Task: estimate the r2SCAN + spin-orbit coupling result for Ti2FeAu (P4/mmm, no. 123).
Answer: magnetocrystalline anisotropy constant 0.68 MJ/m³ and magnetocrystalline anisotropy energy 0.26 meV per magnetic atom

Q: What does r2SCAN + spin-orbit coupling give for Ni5RuRh4 (C2/m, no. 12)?
A: The magnetocrystalline anisotropy constant is 1.15 MJ/m³, the magnetocrystalline anisotropy energy is 0.088 meV per magnetic atom, the magnetic anisotropy field HK is 4.1 T, the magnetic hardness parameter √(K/(μ₀M_s²)) is 1.70, the theoretical maximum energy product is 99 kJ/m³ and the spin magnetisation is 0.70 T.

Q: What does r2SCAN + spin-orbit coupling give for Fe4Ir2InSi (P-4m2)?
A: The magnetocrystalline anisotropy constant is 2.87 MJ/m³, the magnetocrystalline anisotropy energy is 0.48 meV per magnetic atom, the magnetic anisotropy field HK is 5.8 T, the magnetic hardness parameter √(K/(μ₀M_s²)) is 1.53, the theoretical maximum energy product is 306 kJ/m³ and the spin magnetisation is 1.24 T.

Q: What does r2SCAN + spin-orbit coupling give for LaMnNi2 (R-3m, no. 166)?
A: The magnetocrystalline anisotropy constant is 0.88 MJ/m³ and the magnetocrystalline anisotropy energy is 0.41 meV per magnetic atom.

Task: estimate the r2SCAN + spin-orbit coupling result for VMo3Ga2C2 (P3m1, no. 156).
Answer: magnetocrystalline anisotropy constant -0.031 MJ/m³, magnetocrystalline anisotropy energy -0.020 meV per magnetic atom and spin magnetisation 0.06 T

Task: estimate the r2SCAN + spin-orbit coupling result for Cr2Pd9Pt (P4/mmm, no. 123).
Answer: magnetocrystalline anisotropy constant -0.62 MJ/m³ and magnetocrystalline anisotropy energy -0.34 meV per magnetic atom

Task: estimate the r2SCAN + spin-orbit coupling result for Mo2FeNi3 (P6_3/mmc, no. 194).
Answer: magnetocrystalline anisotropy constant -1.96 MJ/m³, magnetocrystalline anisotropy energy -0.23 meV per magnetic atom and spin magnetisation 0.91 T

Task: estimate the r2SCAN + spin-orbit coupling result for MnTi3S6 (R-3).
Answer: magnetocrystalline anisotropy constant -0.18 MJ/m³, magnetocrystalline anisotropy energy -0.21 meV per magnetic atom and spin magnetisation 0.20 T

Q: What does r2SCAN + spin-orbit coupling give for V3Mo2Fe (P4/mmm, no. 123)?
A: The magnetocrystalline anisotropy constant is -0.43 MJ/m³.

Task: estimate the r2SCAN + spin-orbit coupling result for Mn2TaTe6 (C2/m, no. 12).
Answer: magnetocrystalline anisotropy constant 1.43 MJ/m³, magnetic anisotropy field HK 11 T, magnetic hardness parameter √(K/(μ₀M_s²)) 3.96, theoretical maximum energy product 23 kJ/m³ and spin magnetisation 0.34 T

Task: estimate the r2SCAN + spin-orbit coupling result for Mn3Au4 (I4/mmm, no. 139).
Answer: magnetocrystalline anisotropy constant -4.64 MJ/m³ and magnetocrystalline anisotropy energy -1.1 meV per magnetic atom

Task: estimate the r2SCAN + spin-orbit coupling result for Fe6CoPd (R-3m, no. 166).
Answer: magnetocrystalline anisotropy constant -0.11 MJ/m³, magnetocrystalline anisotropy energy -0.0093 meV per magnetic atom and spin magnetisation 2.28 T